Computed values

r2SCAN+D4 gives calcite-type VBO<sub>3</sub> (R-3c) a magnetic moment of 2.0 μB/formula unit.

PBE+U gives Ag<sub>2</sub>Mn<sub>2</sub>O<sub>3</sub> (P4<sub>3</sub>2<sub>1</sub>2) a magnetic moment of 0.00 μB/formula unit.

r²SCAN gives Mn<sub>3</sub>Fe<sub>2</sub>Co (Pm) (remark: another spin order may be lower) a magnetic moment of 18.10 μB/formula unit.

PBE+U gives EuSb2S4 (Pnma, #62) (remark: another spin order may be lower) a magnetic moment of 7.0 μB/formula unit.

vdW-DF-cx predicts that WReS<sub>4</sub> (P-6m2) has a magnetic moment of 0.00 μB/formula unit.

r²SCAN gives PbZrO<sub>4</sub> (P2<sub>1</sub>) a magnetic moment of 0.00 μB/formula unit.

r²SCAN gives Sc3GeSe2 (Immm) a magnetic moment of 0.00 μB/formula unit.

r²SCAN predicts that BeAl<sub>4</sub>B<sub>2</sub>O<sub>10</sub> (P2<sub>1</sub>/c) has a magnetic moment of 0.00 μB/formula unit.

r²SCAN gives ScAlF6 (Fm-3m) a magnetic moment of 0.00 μB/formula unit.

r²SCAN predicts that Ti<sub>3</sub>GeO (Pm-3m) (remark: another spin order may be lower) has a magnetic moment of 3.02 μB/formula unit.

r²SCAN predicts that LaIrAl<sub>2</sub>Si (I4mm) has a magnetic moment of 0.00 μB/formula unit.

r²SCAN gives paraelectric hexagonal YMnO<sub>3</sub> (P6<sub>3</sub>/mmc) (remark: other calculations of this phase find no net moment) a magnetic moment of 4.0 μB/formula unit.

r²SCAN predicts that ScHfCN (R3m) has a magnetic moment of 0.00 μB/formula unit.

r²SCAN predicts that RbBO<sub>2</sub> (R-3c) has a magnetic moment of 0.00 μB/formula unit.

r²SCAN gives RbMn<sub>2</sub>PPo (I4mm) a magnetic moment of 0.00 μB/formula unit.

r2SCAN+rVV10 predicts that HgCdO<sub>2</sub> (R-3m) has a magnetic moment of 0.00 μB/formula unit.

r²SCAN gives Ca4TlPb3 (P4/mmm) a magnetic moment of 0.00 μB/formula unit.

r²SCAN predicts that Ni<sub>13</sub>Ir<sub>3</sub> (Amm2) has a magnetic moment of 12.10 μB/formula unit.

PBE+D3(BJ) gives V<sub>2</sub>S<sub>3</sub>Se (P-6m2) (remark: another spin order may be lower) a magnetic moment of 1.56 μB/formula unit.

GGA-PBEsol predicts that Fe<sub>7</sub>RhNi<sub>2</sub> (P3m1) (remark: doubtful; another spin order may be lower) has a magnetic moment of 4.66 μB/formula unit.

GGA-PBEsol gives CoB<sub>2</sub>PbO<sub>6</sub> (R-3) (remark: doubtful: the run may have ended in a false, metastable or unconverged electronic or spin state; another spin order may be lower) a magnetic moment of 3.08 μB/formula unit.

HSE predicts that CaMg<sub>28</sub>Cr<sub>2</sub>SnO<sub>32</sub> (Fmm2) (remark: the magnetic order is undecided) has a magnetic moment of 8.00 μB/formula unit.

r²SCAN gives SrInFeF<sub>6</sub> (P3m1) (remark: another spin order may be lower) a magnetic moment of 5.00 μB/formula unit.

vdW-DF2 gives RuNi<sub>5</sub>Cu<sub>2</sub> (Immm) (remark: another spin order may be lower) a magnetic moment of 1.74 μB/formula unit.

r2SCAN+rVV10 gives Cs<sub>2</sub>K<sub>7</sub>O<sub>3</sub>I<sub>3</sub> (Cmmm) a magnetic moment of 0.00 μB/formula unit.

r2SCAN+rVV10 predicts that NaPO3 (P21) has a magnetic moment of 0.00 μB/formula unit.

r²SCAN gives L10 AgAu a magnetic moment of 0.00 μB/formula unit.

r²SCAN gives CoPd6PtSi4 (P-62m) (remark: the magnetic order is undecided) a magnetic moment of 0.47 μB/formula unit.

r²SCAN gives TiTa6W5 (Immm) a magnetic moment of 0.00 μB/formula unit.

r2SCAN+D3(BJ) gives Zr<sub>2</sub>VS<sub>2</sub>Se<sub>4</sub> (P3m1) (remark: another spin order may be lower) a magnetic moment of 1.06 μB/formula unit.

HSE gives Mn<sub>2</sub>Bi (P4/nmm) (remark: not the ground state) a magnetic moment of 8.88 μB/formula unit.

r²SCAN predicts that Y<sub>2</sub>Mn<sub>3</sub>Fe (R-3m) has a magnetic moment of 0.00 μB/formula unit.